DFT results

* TaNbC2(11-20) [R3m], 9.3 Å film: PBEsol density of states within about 0.2 eV of the Fermi energy 0.346 states/eV per atom
* BiAlRhO6 [P-31c]: r²SCAN T_ord (mean field) 185 K, Θ_CW 185 K, magnon bandwidth 138 meV
* Cu8Zn3Si [P1]: r²SCAN electric field gradient V_zz at Si 0.56 ×10²¹ V/m², EFG asymmetry parameter η at the Si site 0.67
* Cu2PO4 [P-1]: r²SCAN formation enthalpy -1.52 eV atom⁻¹
* Hf2CrNi9 [P4/mmm]: r²SCAN Bader volume averaged over Hf sites 11.8 Å^3, Bader volume averaged over Cr sites 10.0 Å^3, Bader volume averaged over Ni sites 12.4 Å^3
* C3H6N2O [I41/a]: HSE06 calculated energy gap 6.56 eV
* KPuF4 [P4/mmm]: r²SCAN shifted to the HSE06 gap n_⊥c (λ = 589 nm) 1.53, index of refraction along c at a wavelength of 589 nm 1.49
* Rb5PaSe5 [C2/m]: HSE06 calculated E_g (direct) 2.62 eV, calculated E_g^SOC 2.32 eV, calculated smallest same-k valence-to-conduction gap with SOC 2.32 eV